Computed values

Cs2RbKBr4 (space group P2/m, monoclinic) / r²SCAN+rVV10 / convex hull distance ΔE_hull: 30 meV atom⁻¹ / cohesive energy Ec: 3.15 eV/atom / ρ: 3.50 g cm⁻³
C11H10N2O3S (space group P-1) / r²SCAN+rVV10 / convex hull distance ΔE_hull: 218 meV atom⁻¹ / cohesive energy Ec: 5.03 eV/atom / ρ: 1.65 g cm⁻³